Computed values

| formula | space group | functional | result |
|---|---|---|---|
| Mn2Co5Sb | P4/mmm, #123 | r2SCAN | density 8.70 g/cc; cohesive energy Ec 4.18 eV/atom; DOS at EF 0.35 per eV per atom |
| RbPt2Ge2 | I4/mmm | r2SCAN | density 8.61 g/cc; ΔE vs. competing phases 18 meV atom⁻¹; cohesive energy Ec 4.44 eV/atom; DOS at EF 0.56 per eV per atom |